r2SCAN+rVV10 run on Hf3Sn2S5Se5 in P3m1, No. 156 finished: volume = 24.2 Å³ per atom
r2SCAN+U run on barium manganese tantalate in P-3m1, No. 164 finished: net magnetic moment = 0.00 μB per atom
r²SCAN run on α′-FeCo, isolated Ru solute atom (remark: it replaces Co; with a chemical potential of -0.33 eV for the replaced atom) finished: heat of solution from its element = 0.37 eV
r²SCAN run on Ca3Ga2P4 in C2/c, No. 15 finished: hole mass (at 13° from the normal to the ab plane) = 0.22 m_e, hole mass (along b) = 0.58 m_e, hole mass (at 13° from a) = 0.62 m_e